DFT results

* Er3CdN in Pm-3m: HSE calculated band gap 0.0 eV
* YScBr3 in C2/m: r2SCAN+rVV10 calculated band gap 0.7 eV
* NaSr6Ni3O12 in R32: r2SCAN+U calculated band gap 0.0 eV
* PtAg4Se3 in P21/c: r2SCAN+rVV10 calculated band gap 0.5 eV
* AlY3O6 in R-3: r2SCANh calculated band gap 6.2 eV
* Pb5I2F8 in R3m: GW (G0W0@r2SCAN) calculated band gap 4.6 eV
* AlIn5P5As in P3m1: evGW0@PBEsol calculated band gap 1.1 eV
* Ta2Mn3O8 in I41/a: r2SCAN+rVV10, corrected for spin-orbit coupling calculated band gap 2.2 eV
* TlKGe2H6 in Pm: HSE calculated band gap 2.7 eV
* TiIr4Ta3 in P4/mmm: r²SCAN calculated band gap 0.0 eV
* CrGeSe3 in R-3: r2SCAN+rVV10 calculated band gap 1.1 eV
* Br2ICl in C2/m, -1.5% (001) biaxial strain: TPSSh calculated band gap 2.1 eV